Simulation summary

formula; symmetry; functional; result
Au2Pt2Mo; P-3m1, no. 164; HISS; "cell volume V (Z = 1) 79.82 Å³; volume per atom 15.96 Å³"
NiPt2Ge; P4/mmm, no. 123; DFT (r2SCAN); "unit-cell volume (4 atoms) 55.44 Å³; volume per atom 13.86 Å³"
SrO; Pm-3m, no. 221; vdW-DF-cx; "unit cell volume (2 atoms) 29.37 Å³; volume per atom 14.69 Å³"
ScSe2; P4/nmm; DFT (r2SCAN); "unit cell volume 122.5 Å³; number of atoms in the cell 6"
FeSi-type OsSi; P213; DFT (LDA); "unit cell volume 105.2 Å³; number of formula units Z 4"
Co2Zn2N; P4/mmm, no. 123; vdW-DF2; "volume of the unit cell 62.37 Å³; number of formula units Z 1"
CuPd4; Fmmm, no. 69; EAM (force field); unit cell volume (20 atoms) 284.8 Å³
ScYS2; P4/mmm, no. 123; PET-OMAD-S (machine-learned potential); volume of the conventional unit cell (4 atoms) 75.44 Å³